Task: estimate the PBEsol+DMFT result for Y$_{3}$Fe$_{4}$Ga$_{4}$ (No. 217).
Answer: Sommerfeld constant 52.89 mJ/(mol K²)

Q: What does PBEsol+DMFT give for ZrRhZnIn(110) surface (No. 216) (film thickness 4.6 Å)?
A: The Sommerfeld constant is 9.556 mJ/(mol K²).